Computed values

| Formula | Space group | Case | Functional | Remark | Result |
|---|---|---|---|---|---|
| ErBi2O4Br | P4/mmm | - | hybrid DFT (HSE06) | 4f levels left out | calculated minimum direct energy gap 2.85 eV; calculated electronic band gap Eg with SOC included 2.17 eV; calculated minimum vertical band gap in the presence of SOC 2.68 eV |
| C14H15ClN4O | P-1 | - | r2SCAN+rVV10 | - | distance to the convex hull 226 meV atom⁻¹; cohesive energy per atom 4.87 eV per atom; density 1.45 g cm⁻³ |
| Cu3AsO4 | I-42m | - | DFT (r2SCAN) | - | plasma frequency 0.98 eV; root mean square (RMS) electron velocity on the Fermi surface 1.28 ×10⁵ m/s; ρ0λ product 88.7 ×10⁻¹⁶ Ω m²; ωp,min 0.90 eV; ħω_p (max) 1.02 eV; ρλ product along the best axis 77.4 ×10⁻¹⁶ Ω m² |
| Suzuki phase Na6CdCl8 | - | interstitial H atom | r2SCAN with HSE06 band edges | - | donor level (+/0) above Ev 3.29 eV; donor level (+/0) below Ec 2.31 eV |
| Mg7Ga5Sn | Imm2 | - | DFT (r2SCAN) | - | calculated band gap Eg 0.00 eV |
| LaTa3O9 | C2/m | - | r2SCAN with spin–orbit coupling | - | energy separation of the spin-split valence bands 0.00 meV; valence-band spin-splitting coefficient α 0.00 eV Å; conduction-band spin splitting Δc 0.00 meV; conduction band spin splitting parameter αc 0.00 eV Å |
| MgTiCuIn | P4mm | - | DFT (r2SCAN) | - | imaginary part of the interband dielectric function at 3 eV 23; imaginary part of the interband dielectric function at 5 eV 6.4 |
| Mg5Ga6 | Cmmm | - | DFT (r2SCAN) | metallic, and in good metals electrons carry most of the heat | B/G ratio 2.12; longitudinal speed of sound 4.58 km s⁻¹; sound velocity vT (shear mode) 2.46 km s⁻¹; average acoustic velocity 2.75 km s⁻¹; T_Debye 303 K; theoretical minimum κL 0.73 W m-1 K-1 |
| Sr2AlNbO6 (strontium aluminum niobate) | I4/m | uniaxial ε_[110] = +2.4%, ε⊥ = 0 | DFT (PBEsol) | - | min. optical phonon freq. at Γ (imag. as negative) -58.05 cm⁻¹; mean electronic dielectric constant ε∞ 4.638; long-wavelength refractive index n∞ averaged over polarisation directions 2.154 |
| Sr2RhAg | P4/mmm | - | DFT (r2SCAN) | - | Fermi-level DOS projected onto Sr 4d orbitals (per eV per Sr atom) 0.27; Fermi-level DOS projected onto Rh 4d orbitals (per eV per Rh atom) 0.28; Fermi-level DOS projected onto Ag 4d orbitals (per eV per Ag atom) 0.009 |
| RhCuSi | P4/nmm | - | DFT (r2SCAN) | - | R(450 nm) 56 %; R(550 nm) 54 %; R(633 nm) 52 %; R(650 nm) 51 % |
| ZnAl2SnP4 | I-42m | lattice fixed to that of ZnAl2SnAs4 | DFT (r2SCAN) | - | min. optical phonon freq. at Γ (imag. as negative) 101.3 cm⁻¹ |
| KSi2N3 | Cmc21 | - | DFT (r2SCAN) | - | formation energy -1.11 eV per atom |
| alpha-tellurium dioxide | - | - | DFT (r2SCAN) | - | in-plane electron effective mass m*ab 0.99 m₀; electron m* (∥ c) 1.3 m₀ |
| Cu3Ge(100) (Pmmn)/C(111) (Fd-3m) | - | - | r2SCAN+rVV10 | - | shortest interatomic distance across the interface 2.04 Å |
| TiV6Mn2 | C2/m | - | DFT (r2SCAN) | - | λ at the reflectance dip 440 nm; reflectivity at the bottom of the spectral dip 57 % |
| C18H8Cl2CuI2N2O2 | P21/c | - | r2SCAN+rVV10 | - | Vzz(N) -5.31 ×10²¹ V/m²; quadrupole asymmetry parameter for nitrogen 0.02; N quadrupolar coupling constant CQ (absolute value) 2.63 MHz; highest N NQR frequency 1.98 MHz; Vzz(Cu) 2.83 ×10²¹ V/m²; quadrupole asymmetry parameter for copper 0.67 |
| HfCuAg | P4/nmm | - | DFT (r2SCAN) | - | total magnetic moment per atom 0.11 Bohr magnetons per atom |
| ordered WTe1.5Se0.5 | Pm | - | r2SCAN+rVV10 | - | Fermi-level density of states g(EF) in the presence of SOC 0.17 per eV per atom |
| Sc8Ru2Ga | Imm2 | - | DFT (r2SCAN) | - | Re(ε) at 633 nm 5.5; dielectric loss factor ε″ at 633 nm wavelength 22 |
| Zr2Pt2GaSb | I-42d | vacant Ga site, growth conditions most conducive to defect formation | r2SCAN with HSE06 band edges | further charges may be stable | defect formation energy E^f for a mid-gap Fermi level 2.91 eV |
| YCu4Ga8 | I4/mmm | - | DFT (r2SCAN) | - | Re(ε) at 633 nm -17; dielectric loss factor ε″ at 633 nm wavelength 38 |
| PdAgSn2 | P-3m1 | - | DFT (r2SCAN) | - | Fermi-level density of states g(EF) in the presence of SOC 0.35 per eV per atom |
| NiIr4 | R-3m | - | DFT (r2SCAN) | - | mean-field critical temperature 238 K; Curie–Weiss θ 238 K; spin-wave bandwidth 256 meV |
| Cu5Zn7In | Imm2 | - | DFT (r2SCAN) | - | imaginary part of the interband dielectric function at 3 eV 8.3; imaginary part of the interband dielectric function at 5 eV 4.9 |
| Cu2HgSiTe4(110) (I-42m)/BiInO3(010) (Pna21) | - | - | r2SCAN+rVV10 | - | work of separation 0.67 J m⁻²; shortest interatomic distance across the interface 1.88 Å |
| BaAu2Zn2In | P-3m1 | - | DFT (r2SCAN) | - | shear modulus G 24.8 GPa; Young's modulus E 66.1 GPa; Poisson coefficient 0.33; density 9.33 g cm⁻³; inverse volume compressibility 63.9 GPa; universal anisotropy index A^U 0.43 |
| Ge2SnN4 | R3m | - | SevenNet-0 (machine-learned potential) | - | Debye characteristic temperature from elastic data 530.4 K |
| La2MnCo2 | Immm | - | DFT (r2SCAN) | - | Fermi-level DOS projected onto La 5d orbitals (per eV per La atom) 0.74; Fermi-level DOS projected onto La 4f orbitals (per eV per La atom) 0.079; Fermi-level DOS projected onto Mn 3d orbitals (per eV per Mn atom) 0.38; Fermi-level DOS projected onto Co 3d orbitals (per eV per Co atom) 0.68 |
| Cs6ScS4 | P63mc | - | r2SCAN+rVV10 | - | atomic volume 39.2 A^3/atom |
| NaAlO2 (sodium aluminate) | Fd-3m | - | hybrid DFT (HSE06) | - | calculated minimum direct energy gap 2.87 eV |
| CaLaMn2O6 | Pmn21 | - | r2SCAN+U | - | net magnetization 0.73 T; spin polarization at the Fermi level 100 % |